DFT results

Compound  Space group  Functional  Constant-volume heat capacity CV at 298 K (MLIP, harmonic approximation) [J/(mol K)]
SrMg₅Ge₃  Pnma  PET-MAD, harmonic, at constant volume, on a structure that the potential relaxed and DFT didn't  208.8
AgMg₂GaSe₄  Pmn2₁  a learned potential, harmonic, at constant volume, without any electrons' part, on a structure that the potential relaxed and DFT didn't  185.6
LiCa₄InAs₄  P2₁  a learned potential, harmonic, at constant volume, without any electrons' part, on a structure that the potential relaxed and DFT didn't  234
CuSc₂O₄  P4/ncc  PET-OMat, harmonic, at constant volume, on a structure that the potential relaxed and DFT didn't  138.6